Calculated properties

When ScNi3BeGa (R3m) is calculated with DFT (r2SCAN), the crystallographic density Dx is 6.88 g/cm^3, the formation energy with respect to competing phases is 44 meV per atom, the crystal binding energy relative to isolated atoms is 4.60 eV per atom and the density of states at the Fermi energy is 0.35 per eV per atom.

We ran DFT (r2SCAN) on RhRuRe (Cmcm) and found that its crystallographic density Dx is 15.58 g/cm^3, its crystal binding energy relative to isolated atoms is 6.57 eV per atom and its density of states at the Fermi energy is 0.75 per eV per atom.

When SnZr2Sb3 (P2_1/m) is calculated with DFT (r2SCAN), the crystallographic density Dx is 7.65 g/cm^3, the formation energy with respect to competing phases is 8 meV per atom, the crystal binding energy relative to isolated atoms is 4.30 eV per atom and the density of states at the Fermi energy is 0.30 per eV per atom.

We ran DFT (r2SCAN) on strontium pyrovanadate (C2/m) and found that its crystallographic density Dx is 3.57 g/cm^3, its formation energy with respect to competing phases is 26 meV per atom and its crystal binding energy relative to isolated atoms is 5.99 eV per atom.

We ran DFT (r2SCAN) on scandium aluminate (P6_3cm) and found that its crystallographic density Dx is 3.89 g/cm^3 and its crystal binding energy relative to isolated atoms is 6.80 eV per atom. Measurements on ScAlO3 (perovskite, Pnma) find a density of 4.28 g/cm³.

When MoO2Cl2 (Cmc21) is calculated with r2SCAN+rVV10, the crystallographic density Dx is 3.24 g/cm^3, the formation energy with respect to competing phases is -38 meV per atom and the crystal binding energy relative to isolated atoms is 4.53 eV per atom. When MoO2Cl2 (phase not stated) is measured, the density is 3.31 g/cm³ (290 K).

When Li7Cd4In2P7 (Cm) is calculated with DFT (r2SCAN), the crystallographic density Dx is 4.00 g/cm^3 and the crystal binding energy relative to isolated atoms is 2.74 eV per atom.

We ran r2SCAN+U on FeLi2F4 (P2_1/c) and found that its crystallographic density Dx is 3.00 g/cm^3 and its formation energy with respect to competing phases is 50 meV per atom.